r2SCAN+rVV10 run on HfMoS3Te in P3m1 finished: cell volume V = 128.4 Å³, number of atoms in the cell = 6
PBE run on Hg2Cd2S3Se in P3m1 finished: unit cell volume (8 atoms) = 219.8 Å³, volume per atom = 27.48 Å³
r²SCAN run on Y3SnH4 in P4/mmm finished: cell volume V (8 atoms) = 122.2 Å³
PBEsol run on NbReSi in P-62m finished: unit-cell volume = 131.9 Å³, number of atoms in the cell = 9
PBEsol run on CaMg2CdTe3Se in P1 finished: volume of the unit cell (16 atoms) = 426.3 Å³
PBEsol run on Co3GaAl2 in P4/mmm finished: unit cell volume (Z = 1) = 67.86 Å³
SevenNet-0 (machine-learned potential) run on TiPbCSn in P3m1 finished: unit cell volume = 171.4 Å³, number of atoms in the cell = 8
MS2 run on Mg4SbAs7 in P1 finished: volume of the conventional unit cell = 333.2 Å³, number of atoms in the cell = 12, volume per atom = 27.77 Å³
PET-OMat-S (machine-learned potential) run on MoTiN2 in R-3m finished: unit cell volume (hexagonal axes) = 118.1 Å³, number of atoms in the cell = 12
PBEsol run on CaY3Au4Li4 in Cm finished: unit cell volume (24 atoms) = 485.6 Å³
PBEsol run on Sc2Co2Al in Immm finished: unit cell volume = 153.5 Å³, number of atoms in the cell = 10, volume per atom = 15.35 Å³
r²SCAN run on Y3Ni7Cu2 in R-3m finished: volume of the conventional unit cell (hexagonal axes) = 515.9 Å³, number of atoms in the cell = 36
r²SCAN run on LaCoP in I41md finished: unit cell volume = 225.7 Å³, number of atoms in the cell = 12
r²SCAN run on K2Sn2O3 in R32 finished: volume of the conventional unit cell (hexagonal axes, Z = 3) = 446.7 Å³
MACE-MPA-0 (machine-learned potential) run on In2Al2PAs3 in Cmm2 finished: unit cell volume = 408.5 Å³, number of formula units Z = 2
PET-MAD-S 1.6 (machine-learned potential) run on TiNbRu3Al in Amm2 finished: cell volume (Z = 2) = 176.0 Å³